DFT results

At the r2SCAN+rVV10 level, Zn3MgO4 (Pmn21) shows a formation energy per atom of -2.0 eV atom⁻¹.